LiAg3HfTe4 in P-43m, No. 215 was studied in r2SCAN, where its C44 equals 10.99 GPa, its polycrystalline Poisson's ratio ν (Hill average) equals 0.322, its longitudinal acoustic velocity (polycrystalline average) equals 2.689 km s⁻¹, its transverse sound velocity v_t of the polycrystalline aggregate equals 1.377 km s⁻¹ and its Θ_D (elastic) equals 147.1 K.
Within SevenNet-l3i5 (machine-learned potential), Ba2Cu2PSbF2 in P4mm is found to have a C44 of 24.30 GPa, a polycrystalline Poisson's ratio ν (Hill average) of 0.345, a longitudinal acoustic velocity (polycrystalline average) of 3.871 km s⁻¹, a transverse sound velocity v_t of the polycrystalline aggregate of 1.883 km s⁻¹ and a Θ_D (elastic) of 225.4 K.